Compound; Symmetry; Functional; Result
GaInAl2O6; P-3m1, no. 164; DFT (LDA); "unit cell volume 100.1 Å³; number of formula units Z 1"
AuRhGe2S6; C2/c; r2SCAN+rVV10; "unit cell volume 791.2 Å³; number of formula units Z 4; volume per atom 19.78 Å³"